When NbPdGa2 (space group P4/mmm) is calculated with r2SCAN meta-GGA, the reflectivity for light of wavelength 450 nm is 49 %, the reflectivity for light of wavelength 550 nm is 53 %, the reflectivity for light of wavelength 633 nm is 53 % and the reflectivity for light of wavelength 650 nm is 53 %.
We ran r2SCAN meta-GGA on SnGaAu4Sb2 (space group I4/mmm) and found that its reflectivity for light of wavelength 450 nm is 82 %, its reflectivity for light of wavelength 550 nm is 79 %, its reflectivity for light of wavelength 633 nm is 77 % and its reflectivity for light of wavelength 650 nm is 78 %.
When IrCr4W (space group F-43m) is calculated with r2SCAN meta-GGA, the reflectivity for light of wavelength 450 nm is 61 %, the reflectivity for light of wavelength 550 nm is 68 %, the reflectivity for light of wavelength 633 nm is 69 % and the reflectivity for light of wavelength 650 nm is 69 %.
We ran r2SCAN meta-GGA on Ga2Pd8P (space group P4/mmm) and found that its reflectivity for light of wavelength 450 nm is 59 %, its reflectivity for light of wavelength 550 nm is 65 %, its reflectivity for light of wavelength 633 nm is 65 % and its reflectivity for light of wavelength 650 nm is 65 %.
When CuRh2Si (space group P4/mmm) is calculated with r2SCAN meta-GGA, the reflectivity for light of wavelength 450 nm is 52 %, the reflectivity for light of wavelength 550 nm is 52 %, the reflectivity for light of wavelength 633 nm is 53 % and the reflectivity for light of wavelength 650 nm is 53 %.
When RhZrHfSc (space group P4mm) is calculated with r2SCAN meta-GGA, the reflectivity for light of wavelength 450 nm is 47 %, the reflectivity for light of wavelength 550 nm is 55 %, the reflectivity for light of wavelength 633 nm is 56 % and the reflectivity for light of wavelength 650 nm is 56 %.
When In2AgMg6 (space group P-62m) is calculated with r2SCAN meta-GGA, the reflectivity for light of wavelength 450 nm is 81 %, the reflectivity for light of wavelength 550 nm is 79 %, the reflectivity for light of wavelength 633 nm is 81 % and the reflectivity for light of wavelength 650 nm is 81 %.
We ran r2SCAN meta-GGA on Bi3Sc4Ca2O2 (space group I4/mmm) and found that its reflectivity for light of wavelength 450 nm is 36 %, its reflectivity for light of wavelength 550 nm is 30 %, its reflectivity for light of wavelength 633 nm is 27 % and its reflectivity for light of wavelength 650 nm is 26 %.
When Co4Pd3 (space group I4/mmm) is calculated with r2SCAN meta-GGA, the reflectivity for light of wavelength 450 nm is 63 %, the reflectivity for light of wavelength 550 nm is 72 %, the reflectivity for light of wavelength 633 nm is 75 % and the reflectivity for light of wavelength 650 nm is 76 %.
When Ti2AlSn (space group I-4m2) is calculated with r2SCAN meta-GGA, the reflectivity for light of wavelength 450 nm is 47 %, the reflectivity for light of wavelength 550 nm is 50 %, the reflectivity for light of wavelength 633 nm is 53 % and the reflectivity for light of wavelength 650 nm is 53 %.
When Zn2Co4Mn (space group Cmmm) is calculated with r2SCAN meta-GGA, the reflectivity for light of wavelength 450 nm is 53 %, the reflectivity for light of wavelength 550 nm is 59 %, the reflectivity for light of wavelength 633 nm is 62 % and the reflectivity for light of wavelength 650 nm is 62 %.
When ordered CaMg1.5Zn0.5 (space group R-3m) is calculated with r2SCAN meta-GGA, the reflectivity for light of wavelength 450 nm is 61 %, the reflectivity for light of wavelength 550 nm is 82 %, the reflectivity for light of wavelength 633 nm is 85 % and the reflectivity for light of wavelength 650 nm is 85 %.
We ran r2SCAN meta-GGA on Ga5CuPtBa (space group Imm2) and found that its reflectivity for light of wavelength 450 nm is 61 %, its reflectivity for light of wavelength 550 nm is 64 %, its reflectivity for light of wavelength 633 nm is 64 % and its reflectivity for light of wavelength 650 nm is 64 %.
We ran r2SCAN meta-GGA on Pt7Ge (space group Fm-3m) and found that its reflectivity for light of wavelength 450 nm is 62 %, its reflectivity for light of wavelength 550 nm is 63 %, its reflectivity for light of wavelength 633 nm is 64 % and its reflectivity for light of wavelength 650 nm is 65 %.
We ran r2SCAN meta-GGA on GaZn2Rh5Y2 (space group P4/mbm) and found that its reflectivity for light of wavelength 450 nm is 45 %, its reflectivity for light of wavelength 550 nm is 54 %, its reflectivity for light of wavelength 633 nm is 58 % and its reflectivity for light of wavelength 650 nm is 58 %.
We ran r2SCAN meta-GGA on CaSc2Mg (space group P4mm) and found that its reflectivity for light of wavelength 450 nm is 54 %, its reflectivity for light of wavelength 550 nm is 59 %, its reflectivity for light of wavelength 633 nm is 60 % and its reflectivity for light of wavelength 650 nm is 60 %.
When Zn3Pd2Sr2 (space group C2/m) is calculated with r2SCAN meta-GGA, the reflectivity for light of wavelength 450 nm is 41 %, the reflectivity for light of wavelength 550 nm is 59 %, the reflectivity for light of wavelength 633 nm is 66 % and the reflectivity for light of wavelength 650 nm is 67 %.
We ran r2SCAN meta-GGA on Ni3Mn2P (space group R-3m) and found that its reflectivity for light of wavelength 450 nm is 52 %, its reflectivity for light of wavelength 550 nm is 58 %, its reflectivity for light of wavelength 633 nm is 55 % and its reflectivity for light of wavelength 650 nm is 55 %.
When AgMgSc (space group P-62m) is calculated with r2SCAN meta-GGA, the reflectivity for light of wavelength 450 nm is 52 %, the reflectivity for light of wavelength 550 nm is 61 %, the reflectivity for light of wavelength 633 nm is 65 % and the reflectivity for light of wavelength 650 nm is 65 %.
When SnGa3Pd4Ba2 (space group P-4m2) is calculated with r2SCAN meta-GGA, the reflectivity for light of wavelength 450 nm is 48 %, the reflectivity for light of wavelength 550 nm is 69 %, the reflectivity for light of wavelength 633 nm is 70 % and the reflectivity for light of wavelength 650 nm is 70 %.
We ran r2SCAN meta-GGA on AlAuMg (space group Pnma) and found that its reflectivity for light of wavelength 450 nm is 58 %, its reflectivity for light of wavelength 550 nm is 57 %, its reflectivity for light of wavelength 633 nm is 70 % and its reflectivity for light of wavelength 650 nm is 72 %.
When IrCa3 (space group Cmcm) is calculated with r2SCAN+rVV10, the reflectivity for light of wavelength 450 nm is 46 %, the reflectivity for light of wavelength 550 nm is 51 %, the reflectivity for light of wavelength 633 nm is 52 % and the reflectivity for light of wavelength 650 nm is 52 %.
When BiSnTi (space group Fddd) is calculated with r2SCAN meta-GGA, the reflectivity for light of wavelength 450 nm is 56 %, the reflectivity for light of wavelength 550 nm is 57 %, the reflectivity for light of wavelength 633 nm is 58 % and the reflectivity for light of wavelength 650 nm is 58 %.
We ran r2SCAN+rVV10 on 2H-VTe2 and found that its reflectivity for light of wavelength 450 nm is 43 %, its reflectivity for light of wavelength 550 nm is 40 %, its reflectivity for light of wavelength 633 nm is 41 % and its reflectivity for light of wavelength 650 nm is 41 %.
When PtIrMo (space group Imm2) is calculated with r2SCAN meta-GGA, the reflectivity for light of wavelength 450 nm is 67 %, the reflectivity for light of wavelength 550 nm is 66 %, the reflectivity for light of wavelength 633 nm is 66 % and the reflectivity for light of wavelength 650 nm is 66 %.
We ran r2SCAN meta-GGA on GaCu2Ni2 (space group C2/m) and found that its reflectivity for light of wavelength 450 nm is 52 %, its reflectivity for light of wavelength 550 nm is 54 %, its reflectivity for light of wavelength 633 nm is 61 % and its reflectivity for light of wavelength 650 nm is 61 %.
When CuAcSb2 (space group P4/nmm) is calculated with r2SCAN+rVV10, the reflectivity for light of wavelength 450 nm is 46 %, the reflectivity for light of wavelength 550 nm is 40 %, the reflectivity for light of wavelength 633 nm is 40 % and the reflectivity for light of wavelength 650 nm is 39 %.
When Pd9TiY2 (space group P4/mmm) is calculated with r2SCAN meta-GGA, the reflectivity for light of wavelength 450 nm is 54 %, the reflectivity for light of wavelength 550 nm is 51 %, the reflectivity for light of wavelength 633 nm is 57 % and the reflectivity for light of wavelength 650 nm is 58 %.
When YAuSi3 (space group P2/m) is calculated with r2SCAN meta-GGA, the reflectivity for light of wavelength 450 nm is 52 %, the reflectivity for light of wavelength 550 nm is 51 %, the reflectivity for light of wavelength 633 nm is 52 % and the reflectivity for light of wavelength 650 nm is 52 %.
When AlMg4Ba (space group Pmma) is calculated with r2SCAN meta-GGA, the reflectivity for light of wavelength 450 nm is 73 %, the reflectivity for light of wavelength 550 nm is 70 %, the reflectivity for light of wavelength 633 nm is 67 % and the reflectivity for light of wavelength 650 nm is 67 %.
When ZnNi8La3 (space group R3m) is calculated with r2SCAN meta-GGA, the reflectivity for light of wavelength 450 nm is 53 %, the reflectivity for light of wavelength 550 nm is 56 %, the reflectivity for light of wavelength 633 nm is 55 % and the reflectivity for light of wavelength 650 nm is 55 %.
We ran r2SCAN meta-GGA on Pd3NiY4 (space group Pm) and found that its reflectivity for light of wavelength 450 nm is 47 %, its reflectivity for light of wavelength 550 nm is 52 %, its reflectivity for light of wavelength 633 nm is 53 % and its reflectivity for light of wavelength 650 nm is 54 %.